Calculated properties

## LaMgBePN4 in P31
r2SCAN+U ΔSCF, scaled to measurement results
predicted lowest Ce³⁺ 4f → 5d excitation energy: 2.23 eV

## MoRu12 in Im-3, on the lattice of MoAl12
PBEsol+DMFT results
largest persistent d-electron local moment in the paramagnet: 0.216 μB
largest equal-time local magnetic moment of any d shell: 1.820 μB
mass enhancement m*/m: 1.283